{"formula": "monoclinic Y₃VO₅(OH)₃", "sg": "P2₁/m", "xc": "r²SCAN+U", "avg. spin mag. moment per V (own + induced) [μB]": 1}
{"formula": "CaLaCoNbO6", "sg": "Pc", "xc": "r²SCAN+U", "avg. spin mag. moment per Co (own + induced) [μB]": 3}
{"formula": "monoclinic RbCrP₂Se₇", "sg": "C2", "xc": "r²SCAN+rVV10", "avg. spin mag. moment per Cr (own + induced) [μB]": 3}
{"formula": "Rb2PtAuO4", "sg": "Amm2", "xc": "DFT-r2SCAN", "avg. spin mag. moment per Pt (own + induced) [μB]": 1}